Formula	Symmetry	Theory	Calculated E_gap [eV]
Cs4FrHBr4	I4/m	r2SCAN meta-GGA	3.33